Calculated properties

At the r2SCAN meta-GGA level, TaNi2 (#227) shows a computed electronic band gap of 0.00 eV.